formula  space group  system  theory  remark  result
MgCd2O3 (magnesium cadmium oxide)  P-3m1, No. 164  -  PET-OMAD-S (machine-learned potential)  -  frequency of the lowest Γ-point optical mode (negative values denote imaginary frequencies) 93.28 cm⁻¹; coefficient of linear expansion at 300 K averaged over the three principal axes 14.69 ppm/K; in-plane (⊥ c) coefficient of linear thermal expansion at 300 K 18.52 ppm/K; linear thermal expansion coefficient parallel to the c axis at 300 K 7.020 ppm/K; Grüneisen γ(300 K) 2.077; constant-pressure heat capacity (Cp) at 300 K 132.48 J/(mol K)
NiBiSe  -  (001) film, about 9 Å thick  PBEsol+DMFT  -  Sommerfeld parameter γ 4.998 mJ/(mol K²)
BSi2Bi  I-42d  -  PET-OMAD-S (machine-learned potential)  -  frequency of the lowest Γ-point optical mode (negative values denote imaginary frequencies) 77.07 cm⁻¹; coefficient of linear expansion at 300 K averaged over the three principal axes 8.225 ppm/K; Grüneisen γ(300 K) 1.232; constant-pressure heat capacity (Cp) at 300 K 81.00 J/(mol K); entropy S at T = 298.15 K 99.80 J/(mol K)
Cu3TaSe3S  R3m, No. 160  -  r2SCAN  -  lattice vibrational entropy at 50 K 36.8 J/(mol K); lattice vibrational entropy at 100 K 103.2 J/(mol K); lattice vibrational entropy at 200 K 209.6 J/(mol K); lattice vibrational entropy at 298 K 282.4 J/(mol K); lattice vibrational entropy at 600 K 416.8 J/(mol K); lattice vibrational entropy at 1000 K 517.6 J/(mol K)
TiRh2Au intermetallic  P4/mmm, No. 123  -  r2SCAN  -  energy above the ground-state hull 18 meV atom⁻¹; E_coh 5.32 eV per atom; total density of states (TDOS) at EF 0.64 per eV per atom; bare Sommerfeld coefficient 6.00 mJ/(mol K²); mass per unit volume 12.67 g/cm³; E_form (SOC) -0.597 eV per atom
CoNiC2 (cobalt nickel carbide)  Pm, No. 6  -  PBEsol+DMFT  -  Sommerfeld parameter γ 9.180 mJ/(mol K²)
Sc6Cu16Al7  Fm-3m  -  r2SCAN  -  energy above the ground-state hull 0.0 meV atom⁻¹; E_coh 4.25 eV per atom; total density of states (TDOS) at EF 0.39 per eV per atom; bare Sommerfeld coefficient 26.4 mJ/(mol K²); mass per unit volume 5.82 g/cm³
TiRhCoSn intermetallic  F-43m, No. 216  (1 1 0)-oriented surface, 4.4 Å film  PBEsol+DMFT  not the ground state  Sommerfeld parameter γ 10.336 mJ/(mol K²)
BaSrF4  P4/mmm  -  r2SCAN  -  heat capacity at constant volume (50 K) 31.2 J/(mol K); heat capacity at constant volume (100 K) 81.6 J/(mol K); heat capacity at constant volume (200 K) 124.8 J/(mol K); heat capacity at constant volume (298 K) 137.4 J/(mol K); heat capacity at constant volume (600 K) 146.4 J/(mol K); heat capacity at constant volume (1000 K) 148.8 J/(mol K)
AlGa3O6 (aluminum gallium oxide)  Cm, No. 8  -  r2SCAN  -  coefficient of linear expansion at 300 K averaged over the three principal axes 4.641 ppm/K; Grüneisen γ(300 K) 0.917; constant-pressure heat capacity (Cp) at 300 K 177.4 J/(mol K); entropy S at T = 298.15 K 157.6 J/(mol K)
amorphous 27.8Ta2O5–38.9HfO2–11.1Al2O3–22.2ZrO2 (mol%)  -  -  r²SCAN+rVV10  a learned potential made the glass  S_vib at T = 300 K 2.29 k_B per atom; zero-point energy 73.0 meV atom⁻¹
BiInS2 (bismuth indium sulfide)  R-3m, No. 166  -  r²SCAN+rVV10  -  lattice vibrational entropy at 50 K 33.2 J/(mol K); lattice vibrational entropy at 100 K 77.6 J/(mol K); lattice vibrational entropy at 200 K 138.0 J/(mol K); lattice vibrational entropy at 298 K 176.0 J/(mol K); lattice vibrational entropy at 600 K 244.4 J/(mol K); lattice vibrational entropy at 1000 K 295.2 J/(mol K)
ZrNbFe2P2  Pmn21  +1.5% shear strain between [001] and [010]  PBEsol+DMFT  -  Sommerfeld parameter γ 9.654 mJ/(mol K²)
V3Te4Se2  C2/m, No. 12  -  r²SCAN+DMFT at 600 K with a fixed double counting  -  percentage of magnetic-ion-derived states at the poorer edge of the DMFT gap Eg, reported as 0 if Eg is zero or set by a wide band 0.00 %; electronic heat capacity coefficient by DMFT 49.5 mJ/(mol K²)
Ta3Nb4W2 intermetallic  C2/m, No. 12  -  r2SCAN  -  energy above the ground-state hull 22 meV atom⁻¹; E_coh 7.31 eV per atom; total density of states (TDOS) at EF 1.04 per eV per atom; bare Sommerfeld coefficient 21.96 mJ/(mol K²); mass per unit volume 13.55 g/cm³; E_form (SOC) -0.026 eV per atom
MoRu2Al  P4/mmm  -  PBEsol+DMFT  -  Sommerfeld parameter γ 6.304 mJ/(mol K²)
CrTiCoSi (chromium titanium cobalt silicide)  F-43m, No. 216  -  PBEsol+DMFT  -  Sommerfeld parameter γ 36.300 mJ/(mol K²)
LaYRhPd intermetallic  Amm2, No. 38  -  r2SCAN  -  energy above the ground-state hull 31 meV atom⁻¹; E_coh 5.23 eV per atom; total density of states (TDOS) at EF 0.60 per eV per atom; bare Sommerfeld coefficient 5.68 mJ/(mol K²); mass per unit volume 7.88 g/cm³
Ge3Si2O(PO4)6  P-31c, No. 163  -  r2SCAN  -  heat capacity at constant volume (50 K) 61 J/(mol K); heat capacity at constant volume (100 K) 187 J/(mol K); heat capacity at constant volume (200 K) 403 J/(mol K); heat capacity at constant volume (298 K) 544 J/(mol K); heat capacity at constant volume (600 K) 752 J/(mol K); heat capacity at constant volume (1000 K) 839 J/(mol K)
Rh2VAl intermetallic  I4/mmm, No. 139  -  r2SCAN  -  energy above the ground-state hull 46 meV atom⁻¹; E_coh 5.54 eV per atom; total density of states (TDOS) at EF 0.45 per eV per atom; bare Sommerfeld coefficient 4.24 mJ/(mol K²); mass per unit volume 8.68 g/cm³
Cs2MnF4  I4/mmm  -  r²SCAN+U  -  heat capacity at constant volume (50 K) 58.1 J/(mol K); heat capacity at constant volume (100 K) 110.6 J/(mol K); heat capacity at constant volume (200 K) 150.5 J/(mol K); heat capacity at constant volume (298 K) 162.4 J/(mol K); heat capacity at constant volume (600 K) 171.5 J/(mol K); heat capacity at constant volume (1000 K) 173.6 J/(mol K)
PtRh2Al4 intermetallic  Cmmm, No. 65  -  PBEsol+DMFT  -  Sommerfeld parameter γ 5.257 mJ/(mol K²)
EuCd11 intermetallic  I41/amd, No. 141  -  r2SCAN  -  energy above the ground-state hull 12 meV atom⁻¹; E_coh 1.32 eV per atom; total density of states (TDOS) at EF 0.23 per eV per atom; bare Sommerfeld coefficient 6.5 mJ/(mol K²); mass per unit volume 8.43 g/cm³
Pt2RhSb (platinum rhodium antimonide)  Cmmm, No. 65  -  r2SCAN  -  energy above the ground-state hull 83 meV atom⁻¹; E_coh 5.03 eV per atom; total density of states (TDOS) at EF 0.32 per eV per atom; bare Sommerfeld coefficient 3.04 mJ/(mol K²); mass per unit volume 15.59 g/cm³; E_form (SOC) -0.168 eV per atom